Computed values

Crystal, Space group, System, Functional, Result
Mn3TeO6, No. 148, at T = 300 K, r2SCAN+U, Λ_median of heat-carrying phonons 32 nm; median group velocity of heat-carrying phonons 3.0 km s⁻¹; median heat-carrier lifetime 8.4 ps
Y5Sb4, No. 87, -, r2SCAN, bulk modulus B_0 54 GPa
ZrSnSe4, P-3m1, "temperature: 600, bands: hse06, carriers: electrons, doping: 19", strained cells' stresses (r2SCAN+rVV10), AMSET input longitudinal modulus 62 GPa
CuGaSeS, No. 9, -, LDA, volume per atom 19 Å3/atom